Calculated properties

At the r²SCAN level, Ni2Zn (space group P2/m, #10) shows an average QTAIM charge of Ni of -0.13 e and an average QTAIM charge of Zn of 0.26 e. At the r²SCAN level, NbW (space group Cmmm, #65) shows a bulk modulus B0 of 244 GPa. At the HSE06 level, Lu2RuNi3 (space group R-3m, #166) ((10-10) in-plane biaxial strain of -1.2%) shows a volume per atom of 15.0 Å^3/atom. At the GGA-PBEsol level, Rb2BaPb2Te4 (space group C2/m, #12) (at the lattice parameters of Cs2BaPb2Te4) shows a calculated energy band gap of 0.83 eV.